the GaSb/AlSb heterojunction grown on GaAs₀.₃₁₂₅Sb₀.₆₈₇₅(110) was studied in HSE06 with spin–orbit coupling, where its electron barrier from the first layer into the second equals -0.0476 eV, its hole barrier from the first layer into the second equals 0.404 eV, its calculated first layer's gap equals 0.562 eV and its calculated second layer's gap equals 0.918 eV. Experimentally, the interface of GaSb with AlSb has a conduction band offset of 0.5 eV (AlSb's edge is the higher, superlattice) and a valence band offset of 0.4 eV (in size, superlattice, photoemission).
Within Boltzmann equation in r2SCAN, with V's mass set to 157, Ca₅VO₆ in C2/m, #12 (temperature: 300, mass of: V, mass: 157.0) is found to have a mean width of the phonons, as a share of their frequency, at 300 K by the Boltzmann equation in r2SCAN, with one element's mass changed of 1.36 %, a share of the heat-carrying phonons' scattering that is by four-phonon collisions at 300 K by the Boltzmann equation in r2SCAN, with one element's mass changed of 8.0 % and a free path beyond which half of the heat is carried at 300 K by the Boltzmann equation in r2SCAN, with one element's mass changed of 82.6 nm.
LaPdScSe3 in P21/m was studied in r2SCAN, where its plasma frequency equals 0.38 eV, its rms Fermi velocity equals 1.95 ×10⁵ m/s, its resistivity times mean free path equals 703 ×10⁻¹⁶ Ω m², its lowest plasma frequency equals 0.18 eV, its highest plasma frequency equals 0.48 eV and its resistivity times mean free path along best axis equals 452 ×10⁻¹⁶ Ω m².
Within r2SCAN, the ScSe₂(2 0 -1) surface in C2/m, #12 (outermost layer Se, subsurface ScSe, from the bulk band edges) is found to have a surface electron affinity of 5.02 eV.
Ta3Fe3Co3ZnAl2 in Imm2 (double counting: fixed, bands: pbesol, kelvin: 600) was studied in PBEsol+DMFT at 600 K with a fixed double counting, where its magnetic ions' share of the states at the poorer edge of the gap by DMFT, taken as 0 if there is no gap or a wide band sets it equals 0.00 %.
V₆O₁₁ in P-1, #2 was studied in r2SCAN+U and HSE06, where its strongest infrared line equals 615 cm-1, its strongest infrared line's intensity equals 1491 km/mol, its total infrared intensity equals 21826 km/mol and its highest polar longitudinal frequency equals 827 cm-1.
Within r2SCAN, a self-trapped hole in La2O2Se in P-3m1 is found to have a trapping energy of 0.03 eV, a level above valence band of 0.63 eV and a distortion energy of 0.60 eV.
Within r2SCAN+rVV10, the (-111) surface of CuC12As4N12F31 in P1 (remark: perhaps lowered by a distortion) is found to have a surface energy of 0.21 J/m2.
Within r2SCAN+U, BaSrCaFeO₆ in F-43m, #216 is found to have a quadrupole coupling size (O) of 3.84 MHz and a highest NQR line (O) of 1.13 MHz.
TiMoGeC₃ in P3m1, #156 was studied in PET-OMat-S (machine-learned potential), where its lowest optical phonon at the zone centre (negative if imaginary) equals 53.09 cm⁻¹.
Within PBEsol+SOC, LaFe₃O₄ in Pm-3n, #223 is found to have a density of states within about 0.4 eV of the Fermi level of 0.873 states/eV per atom, a largest spin moment on one atom of 2.956 μB and a largest orbital moment on one atom, in size of 0.094 μB.
Within r2SCAN, Cu₂ZnHfS₄ in I-42m, #121 is found to have a static dielectric constant of 10.1.